compound  symmetry  case  method  remark  result
SnAs3  Pmm2  -  MACE-MPA-0 (machine-learned potential)  doubtful: it relaxed to a cell whose proportions differ from the given one's by over 8%  minimum optical phonon frequency ω_min at the Γ point (imaginary modes negative) -107.7 cm⁻¹
ZrSnSe₂Te₂  P2/m  -  rVV10  -  minimum optical phonon frequency ω_min at the Γ point (imaginary modes negative) 22.90 cm⁻¹
beta1-Cu3Al  Fm-3m  -  BLYP  -  minimum optical phonon frequency ω_min at the Γ point (imaginary modes negative) 135.6 cm⁻¹
Cd₂SnGeP₄  I4̄  -  optB88-vdW  -  minimum optical phonon frequency ω_min at the Γ point (imaginary modes negative) 55.83 cm⁻¹
alpha-ThSi2-type LaGe2  I41/amd  -  PBEsol  -  minimum optical phonon frequency ω_min at the Γ point (imaginary modes negative) 56.21 cm⁻¹
RbKNb₂O₆  R3m  -  PBEsol  -  minimum optical phonon frequency ω_min at the Γ point (imaginary modes negative) 149.1 cm⁻¹; ε∞ (isotropic average) 5.441; static refractive index n(0) averaged over directions 2.333; birefringence Δn (ne − no) -0.108
Au2Ag3  C2/m  -  PBEsol  -  minimum optical phonon frequency ω_min at the Γ point (imaginary modes negative) 83.04 cm⁻¹
LiZnSH  R3̄m  -  PBEsol  -  minimum optical phonon frequency ω_min at the Γ point (imaginary modes negative) 61.64 cm⁻¹; ε∞ (isotropic average) 5.176; static refractive index n(0) averaged over directions 2.275; birefringence Δn (ne − no) -0.139
MgCu2GeTe3Se  Cm  on the lattice of MgCu2SiTe3Se  r²SCAN  -  minimum optical phonon frequency ω_min at the Γ point (imaginary modes negative) 48.14 cm⁻¹
Ga₂NAs  P4̄m2  -  r²SCAN  -  minimum optical phonon frequency ω_min at the Γ point (imaginary modes negative) 68.60 cm⁻¹
Al₈P₅Sb₃  Pm  +1.5% equibiaxial strain in (010)  MACE-MPA-0+D3(BJ) (machine-learned potential)  -  minimum optical phonon frequency ω_min at the Γ point (imaginary modes negative) 48.38 cm⁻¹
In₄GaP₂Sb₃  R3m  -1% equibiaxial strain in (0001)  r²SCAN  -  minimum optical phonon frequency ω_min at the Γ point (imaginary modes negative) 27.89 cm⁻¹
In₄BiSb₃  P4̄3m  +0.8% [001] uniaxial strain  MACE-MPA-0 (machine-learned potential)  -  minimum optical phonon frequency ω_min at the Γ point (imaginary modes negative) 37.39 cm⁻¹
Mn  R-3m  -1% biaxial strain in the (0001) plane  PBEsol  -  minimum optical phonon frequency ω_min at the Γ point (imaginary modes negative) 141.9 cm⁻¹
TiHfCAs  P6₃mc  -  PET-MAD-S 1.6 (machine-learned potential)  -  minimum optical phonon frequency ω_min at the Γ point (imaginary modes negative) 87.03 cm⁻¹
CsRb2NbSe3Te  Cm  +2% uniaxial strain along [010]  r²SCAN  -  minimum optical phonon frequency ω_min at the Γ point (imaginary modes negative) 28.09 cm⁻¹
CdAs₂  I4₁22  -1.6% [001] uniaxial strain  r²SCAN  -  minimum optical phonon frequency ω_min at the Γ point (imaginary modes negative) 50.71 cm⁻¹
Ba₃SrTa₂O₉  P3̄m1  (101̄0) in-plane biaxial strain of +2.4%, no out-of-plane cell relaxation  HISS  -  minimum optical phonon frequency ω_min at the Γ point (imaginary modes negative) -78.71 cm⁻¹
Cu2SnBr6  R-3  -  LDA  -  minimum optical phonon frequency ω_min at the Γ point (imaginary modes negative) 32.33 cm⁻¹
ZnIn₂SnAs₄  I4̄2m  -  PBEsol  -  minimum optical phonon frequency ω_min at the Γ point (imaginary modes negative) 53.15 cm⁻¹
WSSe  P-6m2  +2.4% shear strain between [1-100] and [0001]  r2SCAN+D3(BJ)  -  minimum optical phonon frequency ω_min at the Γ point (imaginary modes negative) 22.79 cm⁻¹
ZrSi₂CGe₂  Imm2  +3% equibiaxial strain in (100)  PBEsol  -  minimum optical phonon frequency ω_min at the Γ point (imaginary modes negative) 49.03 cm⁻¹
NiWF₆  R3̄  -  HSE06  -  minimum optical phonon frequency ω_min at the Γ point (imaginary modes negative) 96.73 cm⁻¹
rock salt CdS  -  under uniaxial strain of +4.5% in the [001] direction, other dimensions fixed  PBEsol  -  minimum optical phonon frequency ω_min at the Γ point (imaginary modes negative) -25.32 cm⁻¹